First-principles data

Within PBEsol, orthorhombic intermetallic TaCo5 (Cmmm) is found to have a mean density of states in a window of roughly ±0.4 eV centred on E_F of 1.125 states/eV per atom, an electron spin polarization in an energy window around E_F of -32.70 % and a maximum atom-resolved spin moment of 1.225 Bohr magnetons.
Within LDA, tetragonal intermetallic Ru6RhAl7 (P4/mmm) is found to have a mean density of states in a window of roughly ±0.4 eV centred on E_F of 0.674 states/eV per atom.
tetragonal intermetallic AuNiSn4 (P4/mmm) was studied in r²SCAN, where its mean density of states in a window of roughly ±0.4 eV centred on E_F equals 0.424 states/eV per atom and its Γ-point frequency of the computational cell's topmost phonon branch equals 163.6 cm⁻¹.
Within GAM, hexagonal SrPd6Sb4 (strontium palladium antimonide) (P-6m2) is found to have a mean density of states in a window of roughly ±0.4 eV centred on E_F of 0.493 states/eV per atom.
Li substituting for Ge in Fe2CoGe (F-43m) (1 in 8) was studied in PBEsol (remark: doubtful: the average over energy may be far from the value at the Fermi level itself, and can even change the other way), where its mean density of states in a window of roughly ±0.4 eV centred on E_F equals 0.673 states/eV per atom and its electron spin polarization in an energy window around E_F equals -2.04 %.
triclinic CuWO4 (at 3 GPa) was studied in PBEsol, where its mean density of states in a window of roughly ±0.4 eV centred on E_F equals 0.491 states/eV per atom.
tetragonal intermetallic MgPt12Ga3 (P4/mmm) was studied in WC, where its mean density of states in a window of roughly ±0.4 eV centred on E_F equals 0.628 states/eV per atom.
rhombohedral VO (vanadium oxide) (R-3m) (started as R-3m) was studied in N12, where its mean density of states in a window of roughly ±0.4 eV centred on E_F equals 0.704 states/eV per atom.
rhombohedral Np2NSb (R-3m) was studied in r²SCAN, where its mean density of states in a window of roughly ±0.4 eV centred on E_F equals 1.175 states/eV per atom, its electron spin polarization in an energy window around E_F equals 54.82 % and its maximum atom-resolved spin moment equals 3.587 Bohr magnetons.
rhombohedral Ag2In2SeSTe2 (R3m) (2 + 2 superlattice) was studied in r²SCAN, where its mean density of states in a window of roughly ±0.4 eV centred on E_F equals 0.272 states/eV per atom.
Within LDA, the point defect Nb_Ta in tetragonal intermetallic Ta4Mo5 (I4/mmm) (1 in 12) is found to have a mean density of states in a window of roughly ±0.4 eV centred on E_F of 0.681 states/eV per atom.
Within r²SCAN, tetragonal intermetallic RuRh3Co2Al6 (P4/mmm) is found to have a mean density of states in a window of roughly ±0.4 eV centred on E_F of 0.290 states/eV per atom, an electron spin polarization in an energy window around E_F of 14.84 % and a maximum atom-resolved spin moment of 0.610 Bohr magnetons.
Within PBEsol, tetragonal intermetallic Sr2MgGa7 (P-4m2) is found to have a mean density of states in a window of roughly ±0.4 eV centred on E_F of 0.259 states/eV per atom.
Within PBEsol+D3(BJ), Ba2Cd (I4/mmm) is found to have a mean density of states in a window of roughly ±0.4 eV centred on E_F of 1.038 states/eV per atom.
Within rMS-RPBEl, the point defect V_Pd⁰ in tetragonal intermetallic Ti2Pt2Pd (P4/mbm) (30-atom cell) is found to have a mean density of states in a window of roughly ±0.4 eV centred on E_F of 0.658 states/eV per atom.
Within LDA, the point defect B_Se in a sheet of Pd2Te2SeS (1 in 4) is found to have a mean density of states in a window of roughly ±0.4 eV centred on E_F of 0.489 states/eV per atom.